{"compound": "niobium(IV) telluride", "space_group": "No. 9", "method": "r2SCAN+D4", "barrier height for layer gliding [meV/Å^2]": 2.39, "interlayer sliding barrier (at the harder gap if there are two) [meV/Å^2]": 2.39}
{"compound": "orpiment (As2S3)", "space_group": "P21/c", "method": "r2SCAN+rVV10", "barrier height for layer gliding [meV/Å^2]": 5.50, "interlayer sliding barrier (at the harder gap if there are two) [meV/Å^2]": 5.50}
{"compound": "Tm3N2", "space_group": "No. 166", "method": "r2SCAN+D4", "barrier height for layer gliding [meV/Å^2]": 6.01, "interlayer sliding barrier (at the harder gap if there are two) [meV/Å^2]": 6.01}
{"compound": "Ni(OH)F", "space_group": "No. 160", "method": "r2SCAN+U+rVV10", "barrier height for layer gliding [meV/Å^2]": 4.90, "interlayer sliding barrier (at the harder gap if there are two) [meV/Å^2]": 4.90}
{"compound": "Pb2Mn3O8", "space_group": "No. 12", "method": "r2SCAN+U+rVV10", "barrier height for layer gliding [meV/Å^2]": 18.44}
{"compound": "Si3SbBr", "space_group": "No. 156", "method": "r2SCAN+rVV10", "barrier height for layer gliding [meV/Å^2]": 0.94, "interlayer sliding barrier (at the harder gap if there are two) [meV/Å^2]": 0.94}
{"compound": "In3Te4", "space_group": "R-3m", "method": "r2SCAN+rVV10", "barrier height for layer gliding [meV/Å^2]": 1.88, "interlayer sliding barrier (at the harder gap if there are two) [meV/Å^2]": 1.88}
{"compound": "PtCr2O8", "space_group": "No. 12", "method": "r2SCAN+rVV10", "barrier height for layer gliding [meV/Å^2]": 11.30}
{"compound": "zirconium(IV) selenide", "space_group": "No. 165", "method": "optB86b-vdW", "barrier height for layer gliding [meV/Å^2]": 0.25, "interlayer sliding barrier (at the harder gap if there are two) [meV/Å^2]": 0.25}
{"compound": "TaPdTe5", "space_group": "Cmcm", "method": "r2SCAN+rVV10", "barrier height for layer gliding [meV/Å^2]": 3.14, "interlayer sliding barrier (at the harder gap if there are two) [meV/Å^2]": 3.14}
{"compound": "FeTaSe3", "space_group": "P21/m", "method": "r2SCAN+rVV10", "barrier height for layer gliding [meV/Å^2]": 3.25}
{"compound": "germanium(II) sulfide", "space_group": "No. 159", "method": "optB86b-vdW", "barrier height for layer gliding [meV/Å^2]": 0.35, "interlayer sliding barrier (at the harder gap if there are two) [meV/Å^2]": 26.56}